Calculated properties

r²SCAN predicts that BaSiN2 in Cmce has an electronic contribution to the dielectric constant from r2SCAN of 4.90.

r²SCAN predicts that Pb2B2O5 in P21/c has an electronic contribution to the dielectric constant from r2SCAN of 4.12.

r²SCAN gives Ba2YGaTe5 in Cmc21 an electronic contribution to the dielectric constant from r2SCAN of 7.57.

r²SCAN predicts that Be2GeO4 in I-42d has an electronic contribution to the dielectric constant from r2SCAN of 3.21.

r²SCAN predicts that Ag3PSe4 in Pmn21 has an electronic contribution to the dielectric constant from r2SCAN of 8.44.